Computed values

When chalcopyrite zinc tin arsenide is calculated with N12, the unit-cell volume (16 atoms) is 400.8 Å³ and the volume per atom is 25.05 Å³.
We ran GGA-PBEsol on LaPd in Cmcm and found that its unit-cell volume (Z = 4) is 196.2 Å³.
We ran EAM (force field) on Ag3Pt in No. 221 and found that its unit-cell volume is 63.72 Å³ and its number of formula units Z is 1.
We ran r²SCAN on Cs2CuNbSe4 in No. 70 and found that its unit-cell volume is 2212 Å³ and its number of formula units Z is 8.
We ran r²SCAN on Zr19O4N17 in R3m and found that its unit-cell volume (hexagonal axes) is 1476 Å³ and its number of formula units Z is 3.
When Rb2SnSe2O8 in No. 166 is calculated with GGA-PBEsol, the unit-cell volume (hexagonal axes) is 624.4 Å³ and the number of atoms in the cell is 39.
When Cu2HgSiS3Se in Cm is calculated with HSE, the unit-cell volume (Z = 2) is 324.2 Å³.
When Pb2GeSiO6 in No. 163 is calculated with r2SCAN+rVV10, the unit-cell volume is 291.4 Å³ and the number of formula units Z is 2.
We ran r2SCAN+rVV10 on Fe2Ga in No. 140 and found that its unit-cell volume (12 atoms) is 154.8 Å³.
When B2 AgGd in No. 221 is calculated with DFT-LDA, the unit-cell volume (Z = 1) is 45.45 Å³ and the volume per atom is 22.73 Å³.
We ran r²SCAN on Al2BAs3 in No. 44 and found that its unit-cell volume (12 atoms) is 235.3 Å³.
When PrYO2 in No. 166 is calculated with GGA-PBEsol, the unit-cell volume (hexagonal axes) is 228.2 Å³ and the number of atoms in the cell is 12.
We ran GGA-PBE on Ta4WGe3B in No. 162 and found that its unit-cell volume (Z = 2) is 273.2 Å³ and its volume per atom is 15.18 Å³.
When NaHg2GaO4 in No. 121 is calculated with r²SCAN, the unit-cell volume is 246.1 Å³ and the number of formula units Z is 2.
When TlTaS3 in Pnma is calculated with HSE, the unit-cell volume is 483.8 Å³ and the number of atoms in the cell is 20.
When Ti3VC4 in No. 65 is calculated with r²SCAN, the unit-cell volume is 156.6 Å³ and the number of atoms in the cell is 16.
When In2SbAs in P-4m2 is calculated with r²SCAN, the unit-cell volume is 254.3 Å³ and the number of atoms in the cell is 8.
When FePt2Ni8 in C2/m is calculated with GGA-PBEsol, the unit-cell volume is 251.0 Å³ and the number of atoms in the cell is 22.
We ran r²SCAN on Be4IBrF6 in C2 and found that its unit-cell volume is 406.8 Å³ and its number of formula units Z is 2.
We ran MACE-MPA-0 (machine-learned potential) on half-Heusler ThRhSb and found that its unit-cell volume is 299.1 Å³ and its number of formula units Z is 4.
When Mo2CoNi2Si4 in No. 44 is calculated with HSE, the unit-cell volume is 246.4 Å³ and the number of atoms in the cell is 18.
We ran GGA-PBE on PdNiSeTe in No. 156 and found that its unit-cell volume (Z = 1) is 75.13 Å³ and its volume per atom is 18.78 Å³.
We ran r2SCAN+rVV10 on scandium(III) telluride in No. 71 and found that its unit-cell volume is 300.1 Å³ and its number of atoms in the cell is 10.
When Sr4Ca2Se3Cl6 in No. 12 is calculated with r2SCAN+rVV10, the unit-cell volume is 861.9 Å³ and the number of formula units Z is 2.
We ran HSE on LuCoPO in No. 129 and found that its unit-cell volume is 110.8 Å³ and its number of formula units Z is 2.
We ran r²SCAN on Na6Ba3Zr26N39 in No. 146 and found that its unit-cell volume (hexagonal axes) is 3250 Å³ and its number of atoms in the cell is 222.
When TiNb3S8 in No. 12 is calculated with DFT-LDA, the unit-cell volume (Z = 2) is 422.1 Å³.
We ran PET-OMAD-S (machine-learned potential) on gallium monoxide in No. 44 and found that its unit-cell volume (Z = 4) is 122.9 Å³ and its volume per atom is 15.36 Å³.
When LiMg4Cd4 in P-3m1 is calculated with r²SCAN, the unit-cell volume is 185.4 Å³, the number of formula units Z is 1 and the volume per atom is 20.60 Å³.
When Na6OTe2 in No. 225 is calculated with r2SCAN+rVV10, the unit-cell volume (36 atoms) is 874.1 Å³.
We ran PET-OMat-S (machine-learned potential) on Rh2ZnIn in No. 123 and found that its unit-cell volume is 61.38 Å³ and its number of formula units Z is 1.
When CsNaY2Se4 in No. 187 is calculated with r²SCAN, the unit-cell volume is 233.7 Å³, the number of atoms in the cell is 8 and the volume per atom is 29.21 Å³.